Sc4In2O9 (space group P-3c1) was studied in DFT-r2SCAN, where its rms thermal displacement of Sc atoms parallel to c at 298 K equals 0.065 Å, its rms thermal displacement of Sc atoms normal to the c axis at 298 K equals 0.064 Å, its rms thermal displacement of In atoms parallel to c at 298 K equals 0.066 Å, its rms thermal displacement of In atoms normal to the c axis at 298 K equals 0.062 Å, its rms thermal displacement of O atoms parallel to c at 298 K equals 0.077 Å and its rms thermal displacement of O atoms normal to the c axis at 298 K equals 0.072 Å.
Within r²SCAN+rVV10, Mg2TeS (space group I-42d) is found to have an rms thermal displacement of Mg atoms parallel to c at 298 K of 0.125 Å, an rms thermal displacement of Mg atoms normal to the c axis at 298 K of 0.125 Å, an rms thermal displacement of Te atoms parallel to c at 298 K of 0.121 Å, an rms thermal displacement of Te atoms normal to the c axis at 298 K of 0.118 Å, an rms thermal displacement of S atoms parallel to c at 298 K of 0.110 Å and an rms thermal displacement of S atoms normal to the c axis at 298 K of 0.114 Å.
monoclinic Ba$_5$SrO$_6$ (space group C2/m, No. 12) was studied in DFT-r2SCAN, where its O rms displacement from equilibrium along a, ⟨u_a²⟩^(1/2), at 298 K equals 0.113 Å, its square root of the b-axis mean-square displacement of O at 298 K equals 0.113 Å and its rms thermal displacement of O atoms parallel to c at 298 K equals 0.113 Å.
Within DFT-r2SCAN, tetragonal MgGaAlO$_4$ (space group P4$_1$22, No. 91) is found to have an rms thermal displacement of Mg atoms parallel to c at 298 K of 0.064 Å, an rms thermal displacement of Mg atoms normal to the c axis at 298 K of 0.063 Å, an rms thermal displacement of Ga atoms parallel to c at 298 K of 0.056 Å, an rms thermal displacement of Ga atoms normal to the c axis at 298 K of 0.055 Å, an rms thermal displacement of Al atoms parallel to c at 298 K of 0.056 Å and an rms thermal displacement of Al atoms normal to the c axis at 298 K of 0.057 Å.
orthorhombic SrCaMgP$_2$ (space group Cmc2$_1$, No. 36) was studied in r²SCAN+rVV10, where its Mg rms displacement from equilibrium along a, ⟨u_a²⟩^(1/2), at 298 K equals 0.086 Å, its square root of the b-axis mean-square displacement of Mg at 298 K equals 0.093 Å, its rms thermal displacement of Mg atoms parallel to c at 298 K equals 0.107 Å, its P rms displacement from equilibrium along a, ⟨u_a²⟩^(1/2), at 298 K equals 0.082 Å, its square root of the b-axis mean-square displacement of P at 298 K equals 0.089 Å and its rms thermal displacement of P atoms parallel to c at 298 K equals 0.105 Å.
Within r²SCAN+rVV10, tetragonal Ba$_4$SbAsO (space group I4mm, No. 107) is found to have an rms thermal displacement of Ba atoms parallel to c at 298 K of 0.133 Å, an rms thermal displacement of Ba atoms normal to the c axis at 298 K of 0.135 Å, an rms thermal displacement of Sb atoms parallel to c at 298 K of 0.098 Å, an rms thermal displacement of Sb atoms normal to the c axis at 298 K of 0.117 Å, an rms thermal displacement of As atoms parallel to c at 298 K of 0.104 Å and an rms thermal displacement of As atoms normal to the c axis at 298 K of 0.122 Å.
Within r²SCAN+rVV10, monoclinic Bi$_2$Hg$_3$S$_2$Cl$_8$ (space group C2/m, No. 12) is found to have a S rms displacement from equilibrium along a, ⟨u_a²⟩^(1/2), at 298 K of 0.137 Å, a square root of the b-axis mean-square displacement of S at 298 K of 0.130 Å, an rms thermal displacement of S atoms parallel to c at 298 K of 0.141 Å, a Cl rms displacement from equilibrium along a, ⟨u_a²⟩^(1/2), at 298 K of 0.163 Å, a square root of the b-axis mean-square displacement of Cl at 298 K of 0.149 Å and an rms thermal displacement of Cl atoms parallel to c at 298 K of 0.165 Å.